Calculated properties

hybrid DFT (HSE06) run on Ni3V2S8 (space group Pbam) finished: theoretical band gap Eg = 0.83 eV